Within B3PW91, Al<sub>2</sub>PAs (space group I-42d) is found to have a unit cell volume of 347.6 Å³ and a number of formula units Z of 4.